compound & space group & theory & remark & result \\
\hline
Ba2HfOS3 & Immm & GGA-PBEsol & - & calculated smallest direct gap 1.554 eV \\
CsCuTe & P$\bar{6}$m2, no. 187 & GGA-PBEsol & without LO-TO splitting & top optical phonon 176 cm⁻¹ \\